Calculated properties

crystal	space group	case	functional	remark	result
gadolinium cobalt boride (GdCo4B4)	#137	-	r²SCAN	-	ρλ figure of merit along the worst transport axis 24.4 ×10⁻¹⁶ Ω m²; spin polarization P of the electric current 52 %
strontium lutetium chromium oxide (Sr3LuCrO6)	#167	-	HSE	-	max abs(m) in Cr atomic spheres 2.45 μB
Pm-3m FeRh(110) on F-43m ZnS(110)	-	-	r2SCAN+rVV10 with HSE06 band edges	this method failed a lab check: a barrier's change between two metals on one substrate	n-type SBH 1.07 eV; p-type SBH 2.34 eV
KNaTeBr6	#149	neutral native potassium interstitial, 27 atoms/cell	LDA	doubtful	M_tot per cell 0.266 μB; highest spin moment of any atom 0.041 μB
zirconium vanadium oxide (Zr11VO24)	#1	(001) face	r2SCAN+U	with the H2O split	H2O adsorption energy at a metal or metalloid cation site -1.46 eV; E_ads(CO) − E_ads(H2O) on a metal or metalloid ion 0.98 eV
amorphous Hf0.53La0.38Zr0.09O0.98N0.55	-	-	r2SCAN+rVV10	a learned potential made the glass	harmonic c_V at 500 K 0.321 J g⁻¹ K⁻¹; harmonic c_V at 600 K 0.330 J g⁻¹ K⁻¹
MgAl2Se4	R-3m	at 600 K	r2SCAN+rVV10	-	median group velocity of heat-carrying phonons along the direction of highest thermal conductivity 1.9 km s⁻¹; median τ of heat-carrying phonons along the κ_max direction 7.0 ps
charge-disproportionated CaFeO3	-	-	r²SCAN	-	closest Fe–O contact distance 1.87 Å; closest Ca–O contact distance 2.34 Å
ZnTi3N2	P63/mmc	-	r²SCAN	-	Zn 3d orbital occupancy per atom 9.9; DOS-weighted average of E − E_F over occupied Zn 3d states -6.98 eV; Ti 3d orbital occupancy per atom 2.7; DOS-weighted average of E − E_F over occupied Ti 3d states -2.94 eV; N 2p orbital occupancy per atom 4.2; DOS-weighted average of E − E_F over occupied N 2p states -5.70 eV
protactinium technetium hydride (PaTcH5)	#71	-	r²SCAN	-	optical reflectivity R at 450 nm 48 %; optical reflectivity R at 550 nm 45 %; optical reflectivity R at 633 nm 48 %; optical reflectivity R at 650 nm 47 %
RaCuSF	P4/nmm	-	r²SCAN	-	principal component of the electric field gradient at the radium site -11.7 ×10²¹ V/m²; electric field gradient asymmetry η at the radium nucleus 0.00; principal component of the electric field gradient at the copper site 2.20 ×10²¹ V/m²; electric field gradient asymmetry η at the copper nucleus 0.00; Cu quadrupolar coupling constant C_Q (absolute value) 11.7 MHz; Cu NQR frequency ν_NQR (highest line) 5.84 MHz
W2AuPd3 intermetallic	#25	-	MS-PBEl	-	calculated E_gap 0.00 eV
magnesium palladium silicide (MgPd5Si)	#123	-	r²SCAN	-	ε″ (interband, 0.5 eV) 57; ε″ (interband, 0.75 eV) 32; ε″ (interband, 1 eV) 21; ε″ (interband, 1.25 eV) 19; ε″ (interband, 1.5 eV) 19; ε″ (interband, 2 eV) 21
Hf3PN6	#36	-	r²SCAN	-	⟨ε_2^inter⟩ (800–2500 nm) 3.3
GaO(CH4N2)(CH4PO3N2)(CH5PO3N2)2(OH)2	#1	-	r2SCAN+rVV10	-	G 14 GPa; modulus of elasticity 35 GPa
HfTeO5	#15	-	r²SCAN	-	energy above hull (E_hull) 0.0 meV atom⁻¹; atomization energy per atom 5.45 eV/atom; crystallographic density D_x 7.34 g/cm^3; heat of formation with spin-orbit effects included -2.173 eV/atom